Computed values

r2SCAN meta-GGA gives ordered Ge$_{0.5}$Si$_{2.5}$As$_{2}$ in C2/m a net spin moment of 0.00 Bohr magnetons per atom.